First-principles data

| Crystal | Space group | System | Theory | Result |
|---|---|---|---|---|
| Ca$_2$Au$_2$Al | - | slab model of the (100) surface, ≈15-Å-thick layer with the outermost Au substituted by Hg, indices in the ordered crystal's lattice basis | N12 | electronic density of states near the Fermi level (within about 0.2 eV) 0.564 states/eV per atom |
| Y$_5$Ta$_2$O$_{12}$ | No. 12 | - | r2SCAN | CIELAB lightness L* 39; a* value -1; CIELAB b* -3; colour coordinate C* (CIELAB) 4 |
| Ca$_5$AgO$_6$(10-1) | No. 12 | terminated by O over Ca$_5$AgO$_4$ | r2SCAN | surface formation energy 0.66 J m-2 |
| NiIr$_2$ | No. 71 | - | Eliashberg theory (on r2SCAN's linear response, with PBEsol's spin-orbit correction) | Sommerfeld constant from r2SCAN with any spin-orbit coupling correction included 9.71 mJ/(mol K²); anisotropic Eliashberg T$_c$ (r2SCAN, with any spin-orbit correction) 0.3 K; EPC constant λ 0.38; superconducting critical temperature T$_c$ (isotropic Migdal–Eliashberg, r2SCAN, with any spin–orbit coupling correction) 0.2 K; clean-limit λ$_L$ (r2SCAN, SOC-corrected where applicable) 40 nm; ξ$_{clean}$ (r²SCAN, incl. spin-orbit coupling correction, if any) 1975 nm |
| LiYbF4 | I41/a | - | r2SCAN and HSE06 | maximum polar-mode LO frequency ω$_{LO}$ 583 cm^-1 |
| SrCo4Al8 | I4/mmm | - | r2SCAN | CIELAB lightness L* 74; a* value 4; CIELAB b* -5; colour coordinate C* (CIELAB) 7 |
| TlCdCo$_2$Cl$_8$ | No. 2 | - | HSE06 | calculated lowest direct bandgap 0.29 eV; calculated E$_g$^SOC 0.29 eV |
| C$_8$H$_{11}$ClN$_4$S | No. 2 | - | r2SCAN+SOC | r2SCAN band gap with spin-orbit coupling 3.10 eV |